Calculated properties

ThHfN2Te (P21/m) | DFT-r2SCAN | cell volume (Z = 2): 213.3 Å³
PrMg2PdSn (I4/mmm) | DFT-r2SCAN | unit cell volume: 458.2 Å³ | number of formula units Z: 4
Ta3Ag (Pm-3m) | WC | volume of the conventional unit cell: 69.84 Å³ | number of formula units Z: 1 | volume per atom: 17.46 Å³
Pb3ZnSe2Te2 (R-3m) | SevenNet-0 (machine-learned potential) | unit cell volume (hexagonal axes, 24 atoms): 703.6 Å³
A15 Zr3Sn (Pm-3n) | DFT-r2SCAN | volume of the unit cell (8 atoms): 179.1 Å³
TeCrO6 (Pm) | PET-OMAD-S+D3(BJ) (machine-learned potential) | volume of the unit cell: 115.5 Å³ | number of formula units Z: 1
Al3InTe4 (Pm-3m) | PET-OMAD-S (machine-learned potential) | unit-cell volume (8 atoms): 204.0 Å³
Ba2Cu3In (Fmmm) | DFT-r2SCAN | unit cell volume: 1336 Å³ | number of atoms in the cell: 48
MgNb2N3 (P63/mcm) | DFT-r2SCAN | unit cell volume: 247.2 Å³ | number of formula units Z: 4
InAl4N2As3 (I-4m2) | DFT-HSE06 | conventional cell volume (20 atoms): 352.4 Å³
MoPt (Pmma) | LAK | cell volume V (4 atoms): 62.59 Å³ | volume per atom: 15.65 Å³
Li2Y2CdTe5 (P3m1) | r2SCAN+rVV10 | unit-cell volume (10 atoms): 297.0 Å³ | volume per atom: 29.70 Å³